DFT results

Calculations on Sr2LaAlO5 (space group Fmmm) with r2SCAN meta-GGA yield a unit-cell volume (Z = 8) of 1032 Å³ and a volume per atom of 14.34 Å³.
With r2SCAN meta-GGA, we obtain for Li2AuF5 (space group I4/mcm) a cell volume of 469.8 Å³ and a number of formula units Z of 4.
Calculations on Pd6NiIn5 (space group Immm) with r2SCAN+rVV10 yield a volume of the unit cell (Z = 2) of 395.1 Å³.
Calculations on MoAu4 (space group C2/m) with MACE-MPA-0 (machine-learned potential) yield a volume of the conventional unit cell (Z = 2) of 173.9 Å³ and a volume per atom of 17.39 Å³.
Calculations on Ti2W3 (space group R-3m) with DFT (PBEsol) yield a cell volume V (hexagonal axes) of 234.3 Å³ and a number of formula units Z of 3.
Calculations on K2Na2VMo3O12 (space group P4mm) with r2SCAN meta-GGA yield a unit cell volume of 230.4 Å³ and a number of formula units Z of 1.
Calculations on K2NiCr2Se6 (space group C2/m) with r2SCAN meta-GGA yield a cell volume V of 536.4 Å³ and a number of formula units Z of 2.
With r2SCAN meta-GGA, we obtain for alpha-Cr2O3 a unit cell volume (hexagonal axes, Z = 6) of 289.2 Å³ and a volume per atom of 9.640 Å³.
With PET-OMat-S (machine-learned potential), we obtain for NbCo4Ge6 (space group I-42m) a unit cell volume (Z = 2) of 326.9 Å³.
Calculations on BaCuP2 (space group Cmcm) with r2SCAN meta-GGA yield a unit cell volume (Z = 4) of 327.8 Å³.
Calculations on Pd5Au3 (space group Cmmm) with PET-MAD-S 1.6 (machine-learned potential) yield a cell volume V (16 atoms) of 255.7 Å³.
Calculations on FeCo3 (space group I4/mmm) with DFT (PBEsol) yield a volume of the conventional unit cell (8 atoms) of 84.99 Å³.
With EAM (force field), we obtain for Ti4TaAg3 (space group P4/mmm) a cell volume V of 142.4 Å³ and a number of atoms in the cell of 8.
Calculations on PbAl2O4 (space group Ama2) with HSE06 hybrid DFT yield a conventional cell volume (28 atoms) of 401.5 Å³ and a volume per atom of 14.34 Å³.
Calculations on Ti2InN (space group P63/mmc) with DFT (PBEsol) yield a unit cell volume of 112.1 Å³, a number of atoms in the cell of 8 and a volume per atom of 14.02 Å³.
With MACE-MPA-0 (machine-learned potential), we obtain for NiBi2 (space group Pa-3) a unit cell volume of 286.5 Å³ and a number of formula units Z of 4.
Calculations on In2Zr8N9 (space group R-3m) with DFT (PBEsol) yield a unit-cell volume (hexagonal axes, Z = 3) of 759.8 Å³ and a volume per atom of 13.33 Å³.
With CHGNet 0.3.0 (machine-learned potential), we obtain for Pt2Si (space group I4/mmm) (remark: doubtful) a cell volume V (Z = 2) of 94.50 Å³ and a volume per atom of 15.75 Å³.
Calculations on BaMgZnGa2 (space group F222) with r2SCAN meta-GGA yield a volume of the unit cell (Z = 12) of 1419 Å³ and a volume per atom of 23.65 Å³.
With r2SCAN meta-GGA, we obtain for Zr4MoW3Si4 (space group C2/m) a unit cell volume (24 atoms) of 414.5 Å³.
With r2SCAN meta-GGA, we obtain for AuIn2PuO8 (space group C2/m) a unit cell volume (Z = 2) of 321.8 Å³.
Calculations on LiPbSn (space group P63/mmc) with MACE-MPA-0 (machine-learned potential) yield a unit-cell volume of 161.7 Å³ and a number of formula units Z of 2.
With BLYP, we obtain for c-Si a cell volume (8 atoms) of 169.4 Å³.
Calculations on LuCoTeSe (space group P3m1) with DFT (PBEsol) yield a conventional cell volume (Z = 1) of 79.40 Å³ and a volume per atom of 19.85 Å³.
With r2SCAN+D3, we obtain for BeAl2O4 (space group Pnma) a unit cell volume of 225.4 Å³ and a number of atoms in the cell of 28.
Calculations on Li2MgO2 (space group Ibca) with r2SCAN meta-GGA yield a cell volume of 797.6 Å³ and a number of atoms in the cell of 80.
With r2SCAN+rVV10, we obtain for MoSi8As7S8 (space group P1) a conventional cell volume (24 atoms) of 528.5 Å³.
Calculations on CoMg3ZnO5 (space group Imm2) with DFT (PBE) yield a unit cell volume of 193.9 Å³ and a number of formula units Z of 2.
Calculations on RbKH2I4 (space group I4) with HSE06 hybrid DFT yield a volume of the unit cell of 1816 Å³ and a number of formula units Z of 6.
With DFT (PBEsol), we obtain for HfZrNi2Si4 (space group P4mm) a cell volume V of 117.4 Å³ and a number of atoms in the cell of 8.
Calculations on CaRu2O6 (space group P-31m) with HSE06 hybrid DFT yield a cell volume (Z = 1) of 112.5 Å³.
Calculations on Ti4CrC5 (space group R-3m) with r2SCAN meta-GGA yield a unit cell volume (hexagonal axes) of 295.2 Å³ and a number of formula units Z of 3.